DFT results

At the PBEsol level, Ga2ZnCu (space group Cmcm) (-3% (010) biaxial strain) shows an average DOS within approximately ±0.2 eV of the Fermi level of 0.270 states/eV per atom, an E(ε) − E(0) of 12.02 meV per atom and an average in-plane normal stress (+ tensile, − compressive) of -3.905 GPa.
At the r2SCAN level, AlRu2Y2 (space group Immm) shows a minimum Ru–Al interatomic distance of 2.58 angstrom and a minimum Y–Ru interatomic distance of 2.97 angstrom.
According to r2SCAN, Mn2Sr2OSe2F2 (space group I4/mmm) (at T = 300 K) has a median heat-carrier speed in the most thermally conductive direction of 1.7 km/s and a median lifetime of heat-carrying phonons along the direction of highest thermal conductivity of 1.9 ps.
At the r2SCAN level, ZrRhIrIn (space group F-43m) shows a minimum Rh–In interatomic distance of 2.81 angstrom, a minimum Zr–Ir interatomic distance of 2.81 angstrom and a minimum Zr–Rh interatomic distance of 2.81 angstrom.
According to r2SCAN, Os8Ta12C11 (space group P-3) has a calculated electronic band gap of 0.00 eV.
At the LDA level, a neutral Sb vacancy (V_{Sb}) (site 6 of 6) in Al5InSb6 (space group Pm) (supercell size: 48 atoms, reference: pure elements) (remark: doubtful: it includes the strain energy of another functional's geometry) shows a defect formation energy of 4.11 eV.
According to r2SCAN, Nb4TaC5 (space group Immm) has a ⟨q_Bader⟩(Ta) of 2.02 e, a ⟨q_Bader⟩(Nb) of 1.84 e and a ⟨q_Bader⟩(C) of -1.88 e.
According to HSE06+SOC, hole transport in cubic perovskite SrCsF3 has a thermopower S with 1e+18 carriers/cm³ at 900 K of 929 μV/K, a thermopower S with 1e+19 carriers/cm³ at 900 K of 731 μV/K, a thermopower S with 1e+20 carriers/cm³ at 900 K of 532 μV/K and a thermopower S with 1e+21 carriers/cm³ at 900 K of 334 μV/K.
At the r2SCAN+SOC level, NiFe2B (space group Pnma) shows a spin part of the magnetisation of 1.55 T.
At the r2SCAN+rVV10 level, GeTe (space group Pnma) (at T = 600 K) shows a median heat-carrier speed in the most thermally conductive direction of 1.5 km/s and a median lifetime of heat-carrying phonons along the direction of highest thermal conductivity of 5.6 ps.
At the r2SCAN level, the (101) facet of Nb7Zr (space group P4/mmm) shows a surface energy per unit area of 2.17 J/m².
At the r2SCAN+rVV10 level, NaScSn2Cl8 (space group P2/m) shows an electron band mass of 1.20 m_0.
At the r2SCAN+SOC level, Hg3Cu6As4S12 (space group R3) shows a valence-band spin splitting of 0.00 meV, a valence-band spin-splitting coefficient α of 0.07 eV Å, a conduction band spin-splitting energy of 0.00 meV and a k-linear conduction-band spin-splitting coefficient of 0.06 eV Å.
At the r2SCAN level, PdRhBa3 (space group P2_1/m) shows a ⟨q_Bader⟩(Ba) of 0.99 e, a ⟨q_Bader⟩(Rh) of -1.18 e and a ⟨q_Bader⟩(Pd) of -1.78 e.
According to r2SCAN+rVV10, the PrH2 (110)/BaSrTi2O6 (100) [perovskite (110)] interface has a shortest interatomic distance across the interface of 2.37 angstrom and an interfacial dipole energy of -1.89 eV.
At the r2SCAN level, Au4Sr5Ge (space group P4/mmm) shows an unscreened intraband plasma energy of 4.62 eV, a lowest unscreened intraband plasma energy over electric-field directions of 3.09 eV, a lowest plasmon excitation energy of 10.92 eV, a negative of the ratio of the real to the imaginary part of the permittivity at 633 nm of 0.95, an opaque-surface solar absorptance α_sol of 37 % and a visible light transmission (VLT) through a 10 nm film of 59 %.